Computed values

According to HSE06, W<sub>3</sub>Rh<sub>2</sub>Pt (space group P4/mmm) has a unit-cell volume of 88.11 Å³ and a number of formula units Z of 1. According to r2SCAN, Ga<sub>2</sub>Sn<sub>2</sub>S<sub>5</sub> (space group Pna2<sub>1</sub>) has a unit cell volume of 871.9 Å³ and a number of formula units Z of 4. At the r2SCAN level, Hf<sub>2</sub>V<sub>3</sub>Os (space group R-3m) shows a cell volume V (hexagonal axes, Z = 3) of 290.5 Å³. According to r2SCAN+rVV10, Na<sub>2</sub>CoGaO<sub>4</sub> (space group C2/m) has a volume of the unit cell of 154.3 Å³, a number of formula units Z of 2 and a volume per atom of 9.644 Å³. According to r2SCAN, Zn<sub>4</sub>TeSe<sub>3</sub> (space group R3m) has a volume of the conventional unit cell (hexagonal axes) of 579.6 Å³, a number of formula units Z of 3 and a volume per atom of 24.15 Å³. At the PBE level, cryolite-type sodium hexafluoroscandate shows a cell volume V (20 atoms) of 275.9 Å³. At the PBE level, kesterite CZGeSe shows a volume of the conventional unit cell (16 atoms) of 361.3 Å³. According to r2SCAN, Pr<sub>2</sub>Y<sub>3</sub>Pt<sub>2</sub>Bi (space group I-42m) has a volume of the unit cell (32 atoms) of 884.5 Å³ and a volume per atom of 27.64 Å³. At the PBEsol level, Ca3Ce3Sn2 (space group Pmmm) shows a cell volume V of 223.1 Å³, a number of atoms in the cell of 8 and a volume per atom of 27.89 Å³. According to GAM, PbHg<sub>7</sub>SSe<sub>7</sub> (space group P3m1) has a cell volume (16 atoms) of 535.0 Å³. According to PBEsol, Ba<sub>3</sub>Bi<sub>2</sub>O<sub>5</sub>Se (space group P4/mmm) has a volume of the conventional unit cell (11 atoms) of 230.3 Å³. According to PBEsol, plutonium antimonide (PuSb) (space group Fm-3m) has a unit cell volume (8 atoms) of 233.3 Å³ and a volume per atom of 29.17 Å³. At the SevenNet-l3i5 (machine-learned potential) level, CuNbO<sub>3</sub> (space group R-3c) shows a unit cell volume (hexagonal axes) of 343.5 Å³, a number of atoms in the cell of 30 and a volume per atom of 11.45 Å³. According to SCAN+rVV10, Sr<sub>2</sub>RuGaO<sub>6</sub> (space group Fm-3m) (remark: not the ground state) has a unit-cell volume (40 atoms) of 472.9 Å³. At the r2SCAN level, ScMoN<sub>2</sub> (space group P6<sub>3</sub>/mmc) shows a unit cell volume (Z = 2) of 83.52 Å³. According to r2SCAN, CaCdSe<sub>2</sub> (space group P3m1) has a unit cell volume (Z = 6) of 665.3 Å³ and a volume per atom of 27.72 Å³. At the r2SCAN level, NbW<sub>2</sub>TiC<sub>4</sub> (space group Cmm2) shows a unit cell volume (16 atoms) of 172.5 Å³. According to rev-vdW-DF2, SnIn<sub>2</sub>Se<sub>4</sub> (space group R-3m) (remark: doubtful: two programs disagree under rev-vdW-DF2) has a unit cell volume (hexagonal axes) of 549.9 Å³, a number of atoms in the cell of 21 and a volume per atom of 26.19 Å³. According to r2SCAN, rocksalt barium monoselenide has a conventional cell volume (8 atoms) of 296.5 Å³ and a volume per atom of 37.06 Å³. At the r2SCAN level, Hf<sub>2</sub>In<sub>2</sub>N (space group R-3m) shows a unit cell volume (hexagonal axes) of 558.6 Å³ and a number of atoms in the cell of 30. According to r2SCAN, LaZr<sub>2</sub>Si (space group Cmcm) has a unit cell volume of 397.6 Å³ and a number of formula units Z of 4. At the SevenNet-l3i5 (machine-learned potential) level, Hf<sub>5</sub>N<sub>5</sub>S<sub>2</sub> (space group C2/m) shows a unit cell volume of 347.9 Å³, a number of formula units Z of 2 and a volume per atom of 14.50 Å³. According to r2SCAN, Ac<sub>2</sub>O<sub>2</sub>Te (space group I4/mmm) has a unit-cell volume of 247.4 Å³, a number of formula units Z of 2 and a volume per atom of 24.74 Å³. At the r2SCAN level, ScPd<sub>2</sub>Ge<sub>3</sub> (space group I4/mmm) shows a unit cell volume of 424.8 Å³ and a number of formula units Z of 4. At the LDA level, CsRbCl<sub>2</sub> (space group P4/mmm) shows a volume of the unit cell (4 atoms) of 117.3 Å³ and a volume per atom of 29.32 Å³. According to r2SCAN, MgSnAs2 (space group P3m1) has a unit cell volume of 110.9 Å³ and a number of formula units Z of 1. According to r2SCAN, LaNi<sub>4</sub>Ge (space group Cmmm) has a cell volume (12 atoms) of 174.5 Å³. At the r2SCAN+U level, K<sub>2</sub>CoPdF<sub>6</sub> (space group P4/mmm) shows a unit cell volume (10 atoms) of 144.9 Å³. According to optB88-vdW, W<sub>2</sub>MoS<sub>3</sub>Se<sub>3</sub> (space group Cm) has a unit cell volume (Z = 2) of 356.3 Å³ and a volume per atom of 19.80 Å³. According to r2SCAN, Co<sub>3</sub>Si<sub>7</sub> (space group Im-3m) has a cell volume V (Z = 4) of 494.8 Å³. At the rSCAN level, AlP (space group P42/mnm) shows a volume of the conventional unit cell (8 atoms) of 170.9 Å³. At the rVV10 level, H<sub>2</sub>Cl<sub>3</sub> (space group Fdd2) shows a cell volume V of 748.3 Å³ and a number of atoms in the cell of 40.